Calculations on orthorhombic AlCuPtRu [#47] with r2SCAN yield a unit cell volume of 53.20 Å³ and a number of formula units Z of 1.
With r2SCAN, we obtain for monoclinic AuLa5 [#8] a cell volume V (Z = 2) of 416.0 Å³.
With PBEsol, we obtain for tetragonal Ba2OTe [#129] a conventional cell volume (Z = 2) of 247.5 Å³.
Calculations on rhombohedral HfHgSe2 [#166] with r²SCAN+rVV10 yield a unit cell volume (hexagonal axes) of 321.2 Å³, a number of atoms in the cell of 12 and a volume per atom of 26.77 Å³.